Computed values

When rock-salt magnesium selenide [Fm-3m, No. 225] is calculated with r²SCANh, the net moment is 0.00 μB/formula unit. We ran DFT-r2SCAN on TmPt2Sn [P63/mmc] (remark: 4f moments left out) and found that its total spin moment per formula unit is 0.00 μB. When tetragonal LaCrCl5F [I4mm, No. 107] is calculated with RS-DDH (remark: another spin order may be lower), the total magnetic moment per formula unit is 3.00 μB. We ran DFT-r2SCAN on rhombohedral K2RuSbO6 [R-3, No. 148] and found that its net magnetic moment is 0.00 μB per formula unit. When tetragonal MgHg3S4 [I-42m, No. 121] is calculated with r²SCAN+rVV10, the net magnetic moment per formula unit is 0.00 μB. We ran DFT-r2SCAN on tetragonal U2RhIn8 [P4/mmm, No. 123] and found that its magnetic moment per formula unit is 0.00 μB. When trigonal Mg2MnPBr3 [P3m1, No. 156] is calculated with r²SCAN+rVV10, the net magnetic moment per formula unit is 0.00 μB. When orthorhombic GdIr4B [Cmmm, No. 65] is calculated with DFT-r2SCAN, the magnetic moment per formula unit is 7.0 μB. We ran DFT-r2SCAN on orthorhombic FeCoSi [Pnma, No. 62] and found that its magnetic moment is 3.4 μB/formula unit. We ran DFT-PBE on monoclinic NbTaTi2O8 [C2/m, No. 12] (remark: another spin order may be lower) and found that its net moment per formula unit is 1.39 μB. When trigonal Lu4Hf2C5 [P-3m1, No. 164] is calculated with DFT-r2SCAN, the total magnetic moment is 0.00 μB/formula unit. When tetragonal SrCa2LaRu [P4/mmm, No. 123] is calculated with DFT-r2SCAN, the total spin moment is 0.72 μB/formula unit. When trigonal Cu2CoAl [P-3m1, No. 164] is calculated with DFT-r2SCAN, the net magnetic moment is 0.00 μB/formula unit. We ran DFT (LDA) on trigonal vanadium diselenide [P-3m1, No. 164] (remark: not the ground state) and found that its net magnetic moment per formula unit is 0.00 μB. We ran DFT-r2SCAN on tetragonal Sr3TiO5 [I4/mcm, No. 140] and found that its total spin moment is 0.00 μB/formula unit. We ran DFT-r2SCAN on CdInV2O6 [Pmn21] and found that its total spin moment is 0.00 μB per formula unit. When rhombohedral FeHf2Te2 [R3m, No. 160] is calculated with r²SCAN+rVV10, the net magnetic moment per formula unit is 0.62 μB. When monoclinic Co5Ni [Pm, No. 6] is calculated with rSCAN (remark: another spin order may be lower), the net moment is 9.60 μB per formula unit. We ran r²SCAN+rVV10 on monoclinic LiScSe2 [P2/m, No. 10] and found that its total spin moment is 0.00 μB per formula unit. We ran DFT-r2SCAN on rhombohedral Sr3Pd2 [R-3, No. 148] and found that its total spin moment is 0.00 μB per formula unit. When tetragonal Fe5Ge [P4/mmm, No. 123] is calculated with r²SCAN+SOC, the net magnetic moment per formula unit is 12.94 μB. When TiCu3P2 [P2/m] is calculated with r²SCAN+rVV10, the net magnetic moment per formula unit is 0.00 μB. We ran DFT-r2SCAN on tetragonal Li2MnNiP2 [P4/nmm, No. 129] and found that its total magnetic moment per formula unit is 0.00 μB. When monoclinic MnAu3Mg [P21/m, No. 11] is calculated with DFT-PBEsol (remark: another spin order may be lower), the total spin moment is 3.92 μB per formula unit. When tetragonal Cd4MnPd5 [P4/mmm, No. 123] is calculated with DFT-PBEsol (remark: not the ground state), the magnetic moment is 4.32 μB/formula unit. When tetragonal ZnAl2Se2S2 [P-4m2, No. 115] is calculated with r²SCAN+rVV10, the magnetic moment per formula unit is 0.00 μB. We ran DFT-r2SCAN on triclinic CaEuTbNbO6 [P-1, No. 2] (remark: 4f moments left out) and found that its net moment per formula unit is 0.00 μB. When triclinic NaReO3 [P-1, No. 2] is calculated with DFT-r2SCAN, the net magnetic moment is 0.00 μB/formula unit. When tetragonal LiY3Sc4Si3Te [P4/nmm, No. 129] is calculated with DFT-r2SCAN (remark: the magnetic order is undecided), the net magnetic moment per formula unit is 3.10 μB. When orthorhombic Ni4VGeO8 [Imm2, No. 44] is calculated with PBE+U (remark: another spin order may be lower), the net magnetic moment is 0.99 μB per formula unit. We ran DFT-HSE06 on Ba2YPaO6 [Fm-3m] and found that its total magnetic moment is 0.00 μB per formula unit. We ran r²SCAN+rVV10 on orthorhombic SnAs2S [Pmn21, No. 31] and found that its net magnetic moment is 0.00 μB/formula unit.